Mg2Zn2SSe2Te (space group Amm2) by MACE-MPA-0 (machine-learned potential) => polycrystalline shear modulus in the Voigt-Reuss-Hill approximation 18.12 GPa, VRH Young's modulus 48.01 GPa, VRH Poisson's ratio 0.325, aggregate compressional wave velocity VP 4.199 km/s, speed of sound (shear waves, polycrystal) 2.140 km/s, Debye temperature (elastic) 240.8 K
AsGa4P2Sb (space group I-4, No. 82) by DFT (PBEsol) (remark: doubtful) => static εr 15.4
Ga2Sc2Zn15 (space group R-3m, No. 166) by DFT (r2SCAN) => density of electronic states at εF 0.24 per eV per atom
Cu3GaHgSiTe8Zn2 (space group P-4, No. 81), temperature: 600, bands: hse06, doping: 19 by Boltzmann transport at a constant relaxation time (r2SCAN's bands fitted to HSE06's, with spin-orbit coupling) => Seebeck coefficient at 600 K and an electron concentration of 10¹⁹ cm⁻³ in the constant relaxation time approximation -195 μV K⁻¹, electron conductivity effective mass at 600 K and a carrier concentration of 10¹⁹ cm⁻³ 0.22 mₑ, Fermi surface complexity factor at an electron concentration of 10¹⁹ cm⁻³ and 600 K 0.9, maximum n-type power factor at 600 K (τ = 10 fs) 6.1 μW/(cm K²), (S²σ)_max for electron doping along the highest-PF axis (CRTA, τ = 10 fs, T = 600 K) 6.3 μW/(cm K²), ratio of the maximum n-type power factor along the best axis to the worst-axis power factor at the same carrier concentration and 600 K 1.1
Al2In4La3 (space group C2/m, No. 12) by DFT (r2SCAN) => colour parameter L* 80, CIE 1976 a* coordinate 2, b* (CIELAB color) 6, C*ab 6
21H-SiC (space group P3m1), at 300 K by DFT (r2SCAN) => ω at 50% κph accumulation 159 cm^-1, ω at 90% κph accumulation 346 cm^-1
N5Sc4Y (space group I4/m, No. 87) by DFT (PBEsol) => K0 200 GPa
BiHfO5Y (space group P21/c, No. 14), spin-unpolarized by r2SCAN+rVV10 => mean atomic volume 14.2 Å³/atom
AgF6Pd (space group Cc, No. 9) by DFT (r2SCAN) => stiffness coefficient c46 -4.7 GPa
BaLa3Mn4O12 (space group Im-3m, No. 229) by hybrid DFT (HSE06) => calculated Eg (one spin channel) 4.53 eV
H7PrRh2 (space group Cmmm, No. 65) by DFT (r2SCAN) (remark: 4f moments left out) => magnetization M 0.00 μB/atom
AsInO3 (space group R3m, No. 160) by DD-r2SCANH with spin-orbit coupling => smallest vertical gap relative to the band gap Eg, both from DD-r2SCANH 0.83 eV
NSc3Si (space group Pm-3m, No. 221) by DFT (r2SCAN) => K0 125 GPa
MoNb4Ta3 (space group P4/mmm, No. 123) by DFT (r2SCAN) => absorptive part of the interband relative permittivity at 3 eV 18, absorptive part of the interband relative permittivity at 5 eV 23
Cs2F6Tl (space group Fm-3m, No. 225) by DFT (r2SCAN) => mean-field ordering temperature 274 K, magnon bandwidth W 1730 meV
BiCl4La3O4 (space group Amm2, No. 38) by r2SCAN shifted to the HSE06 gap => RI (long-wavelength limit) 2.06, optical permittivity ε_opt 4.23, index of refraction at 589 nm 2.10, birefringence in the long-wavelength limit 0.057, birefringence at a wavelength of 589 nm 0.060, νd 33